DFT results

Compound  Space group  System  Theory  Remark  Result  expt.
KHo(CO3)2  C2/c  -  DFT-r2SCAN  -  B/G ratio 2.31; longitudinal speed of sound 4.96 km/s; transverse sound velocity 2.60 km/s; average speed of sound 2.91 km/s; Debye temp. 370 K; minimum lattice thermal conductivity 1.0 W/(m·K)  -
Ni2SeS  P21/m  -  r2SCAN+rVV10  -  calculated band-gap energy 0.00 eV  -
hexagonal SnZnYb(10-10) slab  P63mc  11.9 Å thick film  DFT-r2SCAN  doubtful  N(E) within ~0.2 eV of EF 2.843 states/eV per atom  -
triclinic Al12Fe7  P-1  -  DFT-r2SCAN  -  Fe 3d PDOS per atom integrated over occupied states 6.9; centre of gravity of the occupied Fe 3d states with respect to the Fermi energy -2.54 eV; Al 3p PDOS per atom integrated over occupied states 2.3; centre of gravity of the occupied Al 3p states with respect to the Fermi energy -4.23 eV  -
trigonal NaCsAsH  P3m1  -  r2SCAN+rVV10  -  electron effective mass m* 0.31 m_e  -
tetragonal Zn3Tl2Se4  P-4m2  -  r2SCAN+rVV10  -  mass per unit volume 6.85 g/cm^3; cohesive energy 2.94 eV atom⁻¹  -
monoclinic Ru3LiO8  P21/c  -  DFT-r2SCAN  -  splitting between the top valence band and the next same-spin band 0.00 eV  -
tetragonal InGaP2(112) [zincblende (110)]/tetragonal CuAlS2(101) heterojunction, fit 2  -  -  r2SCAN+rVV10 with HSE06 band edges  -  Ev(InGaP2) - Ev(CuAlS2) 0.501 eV; Ec(InGaP2) - Ec(CuAlS2) -0.853 eV  -
a-Sb33As17Se50  -  -  r2SCAN+rVV10  a learned potential made the glass; this method failed its lab check; its conductivities tend to be low  κAF(600 K) 0.171 W/(m·K)  -
alpha-CaF2(111) slab  -  -  DFT-r2SCAN  -  surface ionisation energy 8.51 eV  CaF2 (Fm-3m): surface ionisation energy = 11.96 eV (printed as work function, counted from valence band top)
triclinic TiFeF6  P-1  -  r2SCAN+U  -  magnetization M 0.00 Bohr magnetons per atom  -
orthorhombic TaRb5S4F2  Amm2  -  r2SCAN+rVV10  -  electron effective mass along c 1.4 m_e; me*[010] 3.4 m_e; me*[100] 3.5 m_e  -
cubic InEu3O  Pm-3m  isolated Co solute atom  r2SCAN+rVV10  it replaces In; with a chemical potential of -1.59 eV for the replaced atom  solution energy relative to the elemental solute 0.73 eV  -
monoclinic Al3AsTe3  Cm  -  r2SCAN+rVV10  -  highest phonon frequency ω_max 397 cm^-1; zone-center wavenumber νLO of the highest longitudinal mode 392 cm^-1; average phonon frequency ⟨ω⟩ 189 cm^-1; Debye temperature θD from the average phonon frequency 363 K; largest phonon DOS gap 76 cm^-1; zero-point vibrational energy 35.2 meV/atom  -
tetragonal AlCu2BS4  I-4  +1.6% isotropic strain within the (001) plane  DFT-PBEsol  -  atomic volume 16.1 Å³ per atom  -
vertical Sb2Te2Se/MoS2 heterostructure of monolayers  -  -  r2SCAN+rVV10  -  binding energy per unit area 16.04 meV/Å^2; interfacial distance 3.51 Å; interfacial dipole shift -0.10 eV  -
monoclinic ScY4Se7  Cm  -  r2SCAN+rVV10  -  main component Vzz of the EFG tensor at Sc 0.56 ×10²¹ V/m²; Sc quadrupolar asymmetry parameter ηQ 0.41; magnitude of the Sc quadrupole coupling constant 2.98 MHz; highest nuclear quadrupole resonance frequency of scandium 0.628 MHz  -
Hf4Zr3N8  C2/m  neutral Zr vacancy (site 1 of 2), 30-atom cell, from the pure elements  DFT-PBEsol  -  defect formation enthalpy ΔHf 4.78 eV  -
antifluorite Ca2Si  -  -  DFT-r2SCAN  -  E_hull 0.0 meV/atom; cohesive energy 3.49 eV atom⁻¹; mass per unit volume 1.96 g/cm^3  Ca2Si (Pnma): density = 2.12 g/cm³ (X-ray)
HgCd3Se3Te  P3m1  -  DFT-r2SCAN  -  lowest zone-center optical phonon frequency (negative if imaginary) 19.17 cm^-1  -
monoclinic Cu3Cs4F10  C2  -  DFT-r2SCAN  -  stiffness coefficient c46 1.5 GPa  -
orthorhombic VMnF4  Cmmm  -  r2SCAN+U shifted to the HSE06 gap  -  energy at which direct absorption first reaches 1 per micrometre 4.52 eV; calculated absorption onset energy minus bandgap 1.50 eV; energy at which direct absorption first reaches 10 per micrometre 4.78 eV; direct contribution to the absorption coefficient at 589 nm 0.00 per μm; limiting efficiency of a 0.5-micrometre-thick solar cell based on the direct absorption spectrum 0.0 %  -
triclinic AlGa6Ag  P-1  -  DFT-r2SCAN  -  energy width ΔE of the hyperbolic window 0.00 eV; average imaginary part of the interband relative permittivity (800–2500 nm) 83  -
triclinic Au2BaSiSe3S  P1  hole transport  r2SCAN + spin-orbit coupling  The undoped crystal's own electrons and holes change the coefficient by 10 μV/K or more up to 10¹⁸ per cm³ at 900 K, and the second set's often at heavier doping and lower temperature too. Those values hang on the gap, and on giving electrons and holes the same relaxation time. r2SCAN usually makes a gap too narrow. HSE06 gives these bands a gap of 1.41 eV  S (600 K, doping 1e+18 cm⁻³) 507 uV/K; S (600 K, doping 1e+19 cm⁻³) 310 uV/K; S (600 K, doping 1e+20 cm⁻³) 131 uV/K  -
cubic VIrIn7O8  F-43m  -  r2SCAN+U and HSE06  signs depend on the cell's orientation  e14 component of the piezoelectric stress tensor -0.41 C/m2  -
AlSe  P-6m2  -  r2SCAN+rVV10  -  highest phonon frequency ω_max 461 cm^-1; average phonon frequency ⟨ω⟩ 218 cm^-1; Debye temperature θD from the average phonon frequency 418 K; largest phonon DOS gap 87 cm^-1; zero-point vibrational energy 40.5 meV/atom; gravimetric heat capacity at constant volume (298 K) 0.420 J g⁻¹ K⁻¹  -
cubic Ir2GaHf  Fm-3m  in the HfMnIr2 lattice  OFR2  -  calculated band-gap energy 0.00 eV  -
tetragonal Mg3CaSiN4  I41/a  Mn(Mg) center, on the 16f position with (x, y, z) = (0.02, 0.09, 0.06)  r2SCAN with HSE06 band edges  -  zero-phonon line energy E_ZPL for capture of an electron by the defect with charge +1 2.14 eV; E_rel (e⁻ capture at q = +1) 0.87 eV; mean phonon energy of the q → q − 1 electron-capture transition with q = +1 78 meV; lower bound on the Huang–Rhys factor S for electron capture in charge state +1 11.2; free-to-bound emission peak (radiative electron capture, initial q = +1) 1.27 eV  -
CmZrO4  R-3m  -  DFT-r2SCAN  -  ΔHf -3.33 eV atom⁻¹  -
triclinic C15H19CoO  P-1  -  r2SCAN+rVV10  -  Co 3d PDOS per atom integrated over occupied states 7.7; normalized first moment of the occupied Co 3d projected density of states about the VBM -0.71 eV; H 1s PDOS per atom integrated over occupied states 0.7; normalized first moment of the occupied H 1s projected density of states about the VBM -5.74 eV; C 2p PDOS per atom integrated over occupied states 2.9; normalized first moment of the occupied C 2p projected density of states about the VBM -5.22 eV  -
chalcopyrite SnZnAs2  -  -  r2SCAN+rVV10  -  main component Vzz of the EFG tensor at Zn -0.24 ×10²¹ V/m²; Zn quadrupolar asymmetry parameter ηQ 0.00; magnitude of the Zn quadrupole coupling constant 0.710 MHz; highest nuclear quadrupole resonance frequency of zinc 0.213 MHz; main component Vzz of the EFG tensor at Sn 0.39 ×10²¹ V/m²; Sn quadrupolar asymmetry parameter ηQ 0.00  -
monoclinic TiCu2F8  C2/m  -  DFT-HSE06  -  calculated Eg^dir 4.98 eV  -